First-principles data

According to r²SCAN, BaNp(PO4)2 (C2/c) has a hole mass along the b-axis of 12 m_e.
At the r²SCAN level, tetragonal CaNi2Ge2 (I4/mmm) shows a ρ of 6.15 g/cm3, a decomposition energy ΔEd (compound minus competing phases) of -44 meV/atom, an atomisation energy per atom of 4.38 eV atom⁻¹ and a N(EF) of 0.59 per eV per atom.